| Crystal | Symmetry | Functional | Result |
|---|---|---|---|
| alpha-GeTe | R3m | PET-MAD-S 1.6 (machine-learned potential) | unit-cell volume (hexagonal axes, 6 atoms) 167.0 Å³ |
| In2S3 (indium sulfide) | R-3m | DFT (LDA) | unit cell volume (hexagonal axes) 315.0 Å³; number of atoms in the cell 15 |
| Zr2Nb2C3 | C2/m | SOGGA11 | cell volume V 194.2 Å³; number of atoms in the cell 14 |
| Y4Te2Se | R-3m | DFT-r2SCAN | unit cell volume (hexagonal axes, 21 atoms) 609.2 Å³ |
| DyAl2 (dysprosium dialuminide) | Fd-3m | DFT-r2SCAN | cell volume (24 atoms) 479.5 Å³ |
| Sc8Pt4Cu2ZnCd | P2/m | DFT-PBEsol | conventional cell volume 280.9 Å³; number of formula units Z 1 |
| HfSnO4 | Pnc2 | DFT-r2SCAN | cell volume V (12 atoms) 144.3 Å³ |
| ZrNbTaAu2 | Cmcm | DFT-r2SCAN | unit cell volume (20 atoms) 370.0 Å³ |
| NaV2ReO9 | P4/n | DFT-r2SCAN | unit-cell volume (26 atoms) 400.9 Å³; volume per atom 15.42 Å³ |
| ScMoGe | Pnma | DFT-r2SCAN | unit cell volume 209.6 Å³; number of atoms in the cell 12; volume per atom 17.47 Å³ |
| Sr2TiNbO6 | P4/mmm | DFT (LDA) | conventional cell volume (Z = 1) 120.7 Å³ |
| BaMg2P2 | Fddd | PET-OMat-S (machine-learned potential) | volume of the conventional unit cell 1029 Å³; number of atoms in the cell 40 |
| Zn3BeTe4 | P-43m | DFT-r2SCAN | conventional cell volume (Z = 1) 216.2 Å³ |
| claudetite (arsenic trioxide) | - | r2SCAN+D4 | unit cell volume 310.6 Å³; number of atoms in the cell 20 |
| Zr2PdNiCu2In2 | P-4m2 | DFT-r2SCAN | unit cell volume 131.6 Å³; number of atoms in the cell 8 |
| Mo4S2Te3Se3 | Pm | r2SCAN+rVV10+SOC | cell volume V 260.8 Å³; number of formula units Z 1 |
| Sn4SSeTe2 | R3m | MACE-MPA-0 (machine-learned potential) | cell volume (hexagonal axes) 705.7 Å³; number of formula units Z 3 |
| Ca4P2ClI | R-3m | DFT-HSE06 | unit cell volume (hexagonal axes) 668.3 Å³; number of formula units Z 3 |
| CsTlBr3 | Pm-3m | PBE+D3(BJ) | unit-cell volume 194.0 Å³; number of atoms in the cell 5 |
| KMgBi | P4/nmm | DFT (LDA) | cell volume 190.7 Å³; number of atoms in the cell 6 |
| Na4CoO4 | P-1 | DFT-r2SCAN | unit-cell volume (Z = 2) 242.3 Å³ |
| VTaNbN3 | P3m1 | DFT-r2SCAN | unit cell volume (6 atoms) 60.45 Å³ |
| Ba2HgBi2 | Ibam | MACE-MPA-0 (machine-learned potential) | volume of the unit cell (20 atoms) 827.0 Å³ |
| MgZn15O16 | Cm | B3LYP | volume of the conventional unit cell 783.4 Å³; number of formula units Z 2 |